Computed values

Within HSE06 hybrid DFT, Y6GeC2Se3 [C2/m] is found to have a calculated band gap of 0.00 eV.
TeO2(101)/rhombohedral Ga2O3(0001) was studied in r2SCAN+rVV10 with HSE06 band edges, where its valence band step from Ga2O3 to TeO2 equals -0.188 eV and its conduction band step from Ga2O3 to TeO2 equals -0.698 eV.
AcV3B4O12 [R3] was studied in r2SCAN+U, where its magnitude of ms(V) with SOC equals 1.52 μ_B and its net spin moment with SOC equals 6.00 μB per formula unit.
Within r2SCAN+rVV10, HfSe3 [P2_1/m] is found to have a calculated direct band gap of 0.82 eV.
Within GW (G0W0 from PBE), antifluorite Ca2Ge is found to have a calculated minimum direct energy gap of 1.216 eV.
Within r2SCAN+rVV10, In2PbCl4 [Pbam] is found to have an average volume per atom of 31.4 Å^3/atom.
A vanadium self-interstitial in VBiO4 [Pbcn] was studied in r2SCAN with HSE06 band edges (remark: further charges may be stable), where its no. of unpaired electrons for defect charge +5 equals 0.00, its no. of unpaired electrons for defect charge +4 equals 1, its no. of unpaired electrons for defect charge +3 equals 2, its no. of unpaired electrons for defect charge +2 equals 3 and its no. of unpaired electrons for defect charge +1 equals 4.
Within HSE06+D3, AlS [P6_3/mmc] (same cell size and shape as GaS) is found to have a lowest zone-center optical phonon frequency (negative if imaginary) of 23.46 cm^-1.